DFT results

Within r²SCAN+rVV10, In3Se4 in #166 (temp. 300 K) (remark: metallic, and in good metals electrons carry most of the heat; the lattice part leaves out scattering by electrons, so may be too high) is found to have an electronic thermal conductivity by Wiedemann Franz at 300 K (r2SCAN) of 7.4 W/(m K), a lattice thermal conductivity of 0.88 W/(m K), an isotopically pure lattice thermal conductivity of 0.89 W/(m K), a lattice thermal conductivity in 100 nm grains of 0.77 W/(m K), a lattice thermal diffusivity of 0.55 mm²/s, an isochoric heat capacity of 1.59 MJ/(m³ K) and a heat capacity weighted anharmonic linewidth percent of frequency of 4.2.
AlPdSr2 in #160 was studied in r²SCAN+rVV10 (remark: metallic, and in good metals electrons carry most of the heat), where its electronic thermal conductivity by Wiedemann Franz at 300 K (r2SCAN) equals 26 W/(m K), its bulk over shear modulus equals 3.02, its longitudinal sound speed equals 3.02 km/s, its transverse sound speed equals 1.45 km/s, its mean sound speed equals 1.63 km/s, its Debye temperature equals 150 K and its minimum lattice thermal conductivity equals 0.32 W/(m K).
Al4AuRu3 in #47 was studied in r²SCAN (remark: metallic, and in good metals electrons carry most of the heat), where its electronic thermal conductivity by Wiedemann Franz at 300 K equals 180 W/(m K), its bulk over shear modulus equals 1.72, its longitudinal sound speed equals 6.27 km/s, its transverse sound speed equals 3.59 km/s, its mean sound speed equals 3.99 km/s, its Debye temperature equals 496 K and its minimum lattice thermal conductivity equals 1.3 W/(m K).
Within r²SCAN, InMgNiPd in #216 (remark: metallic, and in good metals electrons carry most of the heat) is found to have an electronic thermal conductivity by Wiedemann Franz at 300 K of 100 W/(m K), a bulk over shear modulus of 3.41, a longitudinal sound speed of 4.56 km/s, a transverse sound speed of 2.09 km/s, a mean sound speed of 2.36 km/s, a Debye temperature of 282 K and a minimum lattice thermal conductivity of 0.78 W/(m K).
Within r²SCAN, MgRhRuSi in #216 (remark: metallic, and in good metals electrons carry most of the heat) is found to have an electronic thermal conductivity by Wiedemann Franz at 300 K of 210 W/(m K), a bulk over shear modulus of 1.93, a longitudinal sound speed of 6.60 km/s, a transverse sound speed of 3.65 km/s, a mean sound speed of 4.07 km/s, a Debye temperature of 514 K and a minimum lattice thermal conductivity of 1.4 W/(m K).
Within r²SCAN, GaGeN2Ti4 in #187 (remark: metallic, and in good metals electrons carry most of the heat) is found to have an electronic thermal conductivity by Wiedemann Franz at 300 K of 29 W/(m K), a bulk over shear modulus of 1.60, a longitudinal sound speed of 7.43 km/s, a transverse sound speed of 4.34 km/s, a mean sound speed of 4.81 km/s, a Debye temperature of 612 K and a minimum lattice thermal conductivity of 1.6 W/(m K).
AsCuGeTe in #160 was studied in Boltzmann equation in the hybrid HSE06 (remark: without scattering by electrons; metallic, and in good metals electrons carry most of the heat; the lattice part leaves out scattering by electrons, so may be too high), where its electronic thermal conductivity by Wiedemann Franz at 300 K (r2SCAN) equals 15.00 W/(m K), its ratio of the best direction's lattice thermal conductivity to the worst's at 300 K by the Boltzmann equation in HSE06 equals 1.21, its lattice thermal conductivity in its worst direction at 300 K by the Boltzmann equation in HSE06 equals 10.61 W/(m K) and its mean lattice thermal conductivity in HSE06 at 300 K equals 12.12 W/(m K).